First-principles data

Formula & Symmetry & Functional & Result \\
\hline
orthorhombic ordered Cd$_{0.75}$Zn$_{0.25}$S & Pmn2$_1$, orthorhombic & r²SCAN+rVV10 & calculated least direct gap 1.79 eV \\
trigonal Na$_2$Ta$_2$SeS$_3$ & P3m1, trigonal & hybrid DFT (HSE06) & calculated least direct gap 1.60 eV; calculated band gap with spin-orbit coupling 0.96 eV; calculated least direct gap with spin-orbit coupling 1.40 eV \\
orthorhombic CdB$_5$O$_7$F$_3$ & Cmc2$_1$, orthorhombic & hybrid DFT (HSE06) & calculated least direct gap 6.59 eV; calculated band gap with spin-orbit coupling 6.59 eV \\
triclinic KMnTiSe$_3$ & P-1, triclinic & DFT (r2SCAN) & calculated least direct gap 0.44 eV \\
orthorhombic Ca$_2$GaF$_7$ & Pnma, orthorhombic & hybrid DFT (HSE06) & calculated least direct gap 8.87 eV; calculated band gap with spin-orbit coupling 8.87 eV \\
tetragonal AgBiMo$_2$O$_8$ & I-4, tetragonal & hybrid DFT (HSE06) & calculated least direct gap 3.54 eV; calculated band gap with spin-orbit coupling 2.95 eV; calculated least direct gap with spin-orbit coupling 3.05 eV \\
monoclinic Sr$_2$P$_7$Br & P2$_1$/m, monoclinic & DFT (r2SCAN) & calculated least direct gap 2.05 eV \\
monoclinic Na$_3$Bi$_2$NpSe$_6$ & C2/m, monoclinic & hybrid DFT (HSE06) & calculated least direct gap 2.26 eV \\
orthorhombic C$_{18}$H$_{16}$N$_2$O$_2$ & Pnc2, orthorhombic & r²SCAN+rVV10 & calculated least direct gap 3.70 eV \\
monoclinic fergusonite lutetium niobate & - & hybrid DFT (HSE06) & calculated least direct gap 5.31 eV \\
trigonal Li$_3$GdP$_2$ & P-3m1, trigonal & hybrid DFT (HSE06) & calculated least direct gap 1.62 eV \\
beta-MgC$_2$O$_4$·2H$_2$O & Fddd, orthorhombic & hybrid DFT (HSE06) & calculated least direct gap 5.79 eV; calculated band gap with spin-orbit coupling 5.62 eV \\